{"compound": "ZrCu2P2", "space_group": "P-3m1", "method": "r2SCAN meta-GGA", "plasma frequency [eV]": 2.7, "Fermi velocity vF (rms) [×10⁶ m/s]": 0.63, "total density of states at EF (spin up + spin down) [per eV per atom]": 0.11, "electron–phonon mass-enhancement parameter λ": 0.13, "electron–phonon transport coupling constant λtr": 0.15, "phonon energy ħω where cumulative λtr(ω) reaches λtr/2 [meV]": 18}
{"compound": "PdAuBi2", "space_group": "P-3m1", "method": "r2SCAN meta-GGA", "plasma frequency [eV]": 6.3, "Fermi velocity vF (rms) [×10⁶ m/s]": 0.97, "total density of states at EF (spin up + spin down) [per eV per atom]": 0.39, "electron–phonon mass-enhancement parameter λ": 0.55, "electron–phonon transport coupling constant λtr": 0.55, "phonon energy ħω where cumulative λtr(ω) reaches λtr/2 [meV]": 7.3}